First-principles data

Holes in the valence band of InGaS3 [#36] was studied in r2SCAN+SOC, where its largest ratio of power factor to scattering time at 300 K equals 24 ×10¹⁰ W/(m K² s), its largest ratio of power factor to scattering time at 600 K equals 48 ×10¹⁰ W/(m K² s) and its largest ratio of power factor to scattering time at 900 K equals 64 ×10¹⁰ W/(m K² s).
Holes in the valence band of YScW2N6 [#15] was studied in r2SCAN+SOC, where its largest ratio of power factor to scattering time at 300 K equals 8.0 ×10¹⁰ W/(m K² s), its largest ratio of power factor to scattering time at 600 K equals 20 ×10¹⁰ W/(m K² s) and its largest ratio of power factor to scattering time at 900 K equals 28 ×10¹⁰ W/(m K² s).